Calculated properties

compound & symmetry & method & result \\
\hline
AgNiSe2 & R-3m & r2SCAN meta-GGA & shear modulus 26.5 GPa; Young's modulus 71.6 GPa; Poisson ratio 0.35; density 7.37 g/cm³; hydrostatic bulk modulus 81.6 GPa; universal anisotropy index 0.84 \\
Al2CuIr2PdTi2 & P-4m2 & r2SCAN meta-GGA & shear modulus 46.1 GPa; Young's modulus 128 GPa; Poisson ratio 0.39; density 10.3 g/cm³; hydrostatic bulk modulus 202 GPa; universal anisotropy index 7.2 \\
Co13Fe2 & C2/m & r2SCAN meta-GGA & shear modulus 81 GPa; Young's modulus 216 GPa \\
ordered CsIn0.5Al0.5Se2 & C2/c & r2SCAN meta-GGA & shear modulus 12 GPa; Young's modulus 30 GPa \\